Calculated properties

| crystal | space group | functional | interband ε2 (0.5 eV) | interband ε2 (0.75 eV) | interband ε2 (1 eV) | interband ε2 (1.25 eV) | interband ε2 (1.5 eV) | interband ε2 (2 eV) |
|---|---|---|---|---|---|---|---|---|
| La2Ni4CuSn3 | P-4m2 | r2SCAN | 70 | 31 | 22 | 19 | 20 | 13 |